Computed values

r²SCAN gives MgHfSb2O8 [Cmmm] a volume of 11.7 Å³ per atom. HSE06+D3 gives AuCl3 [P21/c] a calculated smallest direct gap of 2.707 eV. r2SCAN+rVV10 gives a-Hf0.6Al0.4O1.8 (remark: a learned potential made the glass) a mean Born charge (Al) of 3.00 e, a mean Born charge (Hf) of 4.83 e and a mean Born charge (O) of -2.28 e. r2SCAN with spin–orbit coupling gives n-type conduction in C6H6CuN5 [Pmmn] a highest power factor over relaxation time (300 K) of 9.6 ×10¹⁰ W/(m K² s), a highest power factor over relaxation time (600 K) of 21 ×10¹⁰ W/(m K² s) and a highest power factor over relaxation time (900 K) of 27 ×10¹⁰ W/(m K² s).